Simulation summary

Mg4Zn3O7 in R-3m, R-3m order with 43% unlike pairs by LAK (remark: doubtful: it includes the strain energy of another functional's geometry) => energy difference ΔE with respect to the R-3m arrangement having 14% dissimilar-atom pairs -1.452 meV atom⁻¹